HSE06 hybrid DFT gives a neutral V vacancy in VB3 [C2/m] (24-atom cell, V-rich) (remark: doubtful: it includes the strain energy of another functional's geometry) a defect formation enthalpy ΔHf of 5.41 eV.
r2SCAN meta-GGA gives a neutral vacancy on the Sb sublattice in milotaite (PdSbSe) (antimony-rich environment) a defect formation enthalpy ΔHf of 1.74 eV.
DFT (PBEsol) gives a neutral vacancy on the Pd sublattice in Ba4PdSeI2 [P2/m] (relative to the pure elements, supercell of 32 atoms) a defect formation enthalpy ΔHf of 1.15 eV.
TM gives a neutral Po vacancy in a sheet of RhPoBr (36-atom cell, from the pure elements) (remark: doubtful: it includes the strain energy of another functional's geometry) a defect formation enthalpy ΔHf of 2.93 eV.
vdW-DF3-opt2 gives a neutral Ga-on-Mo antisite in MoNi9Ga2 [P4/mmm] (48-atom cell, from the pure elements) (remark: doubtful: it includes the strain energy of another functional's geometry) a defect formation enthalpy ΔHf of -0.95 eV.
r2SCAN meta-GGA predicts that neutral antisite In on the Al sublattice (site 2 of 4) in In3GaAl4As8 [Pm] (relative to the pure elements, supercell of 32 atoms) has a defect formation enthalpy ΔHf of 0.51 eV.
DFT-LDA predicts that a neutral vacancy on the As sublattice (site 3 of 4) in Ga6AlAs4Sb3 [Cm] (relative to the pure elements, supercell of 42 atoms) (remark: doubtful: it includes the strain energy of another functional's geometry) has a defect formation enthalpy ΔHf of 3.32 eV.
r2SCAN meta-GGA predicts that a neutral vacancy on the Sr sublattice in monoclinic SrBiO3 (strontium-rich environment) has a defect formation enthalpy ΔHf of 7.38 eV.
r²SCAN+SOC gives neutral antisite Ag on the Zr sublattice in ScZrIrAg [F-43m] (relative to the pure elements, supercell of 32 atoms) a defect formation enthalpy ΔHf of 0.68 eV.
r²SCAN+D3(BJ) gives a neutral Ga-on-Ag antisite in Ag2InGaTe4 [I-42m] (32-atom cell, from the pure elements) a defect formation enthalpy ΔHf of 1.05 eV.
DFT (PBEsol) predicts that neutral antisite Nb on the Pb sublattice in Pb2HfNbO6 [I4mm] (relative to the pure elements, supercell of 30 atoms) has a defect formation enthalpy ΔHf of 0.64 eV.
PET-OMat-S (machine-learned potential) gives neutral antisite Fe on the Pt sublattice (next to 4 Fe and 8 Pt) in Fe4Pt5Ni4 [P-1] (relative to the pure elements, supercell of 26 atoms) a defect formation enthalpy ΔHf of 0.13 eV.
r2SCAN meta-GGA predicts that a neutral vacancy on the Co sublattice in G-phase Zr6Co7Al16 (cobalt-rich environment) has a defect formation enthalpy ΔHf of 1.57 eV.
r2SCAN meta-GGA predicts that the neutral Y self-interstitial in FrY2F7 [Cmmm] (relative to the pure elements, supercell of 30 atoms) has a defect formation enthalpy ΔHf of 4.21 eV.
DFT (PBEsol) gives a neutral As vacancy (4-fold site) in LaCoAs2 [I4/mmm] (32-atom cell, from the pure elements) (remark: doubtful: it relaxed to a cell whose proportions differ from the given one's by over 8%) a defect formation enthalpy ΔHf of 3.97 eV.
r2SCAN meta-GGA gives a neutral vacancy on the Fe sublattice in LaFeCoB2 [I-4m2] (relative to the pure elements, supercell of 25 atoms) a defect formation enthalpy ΔHf of 2.55 eV.
DFT-LDA predicts that a neutral vacancy on the Te sublattice (site 3 of 5) in Pb4Sn3Se2Te5 [Cm] (relative to the pure elements, supercell of 42 atoms) has a defect formation enthalpy ΔHf of 2.35 eV.
DFT (PBEsol) gives neutral antisite Ru on the Ga sublattice (11-fold site) in HfRuGa5 [P4/mmm] (relative to the pure elements, supercell of 28 atoms) a defect formation enthalpy ΔHf of 0.70 eV.
SevenNet-0 (machine-learned potential) gives a neutral P-on-In antisite (site 3 of 3) in In3Ga4P5As2 [Cm] (42-atom cell, from the pure elements) a defect formation enthalpy ΔHf of 0.52 eV.
r²SCAN+rVV10 gives a neutral Zr vacancy in CrZrCN [R3m] (28-atom cell, from the pure elements) (remark: not the ground state; doubtful: it includes the strain energy of another functional's geometry) a defect formation enthalpy ΔHf of 6.91 eV.
r2SCAN meta-GGA predicts that a neutral vacancy on the Sr sublattice in SrMgSi [Pnma] (strontium-rich environment) has a defect formation enthalpy ΔHf of 2.29 eV.
r2SCAN meta-GGA predicts that neutral antisite Al on the Sb sublattice (next to 4 Ga) in Ga3AlAs2Sb2 [Pm] (relative to the pure elements, supercell of 32 atoms) has a defect formation enthalpy ΔHf of 1.70 eV.
DFT (PBEsol) gives a neutral vacancy on the Hf sublattice in Hf2TaPt9 [P4/mmm] (relative to the pure elements, supercell of 24 atoms) a defect formation enthalpy ΔHf of 3.24 eV.
HSE06 hybrid DFT predicts that neutral B at an interstitial site in Ba2Pd3AgSb4 [P-4m2] (relative to the pure elements, supercell of 30 atoms) (remark: doubtful: it includes the strain energy of another functional's geometry) has a defect formation enthalpy ΔHf of 1.64 eV.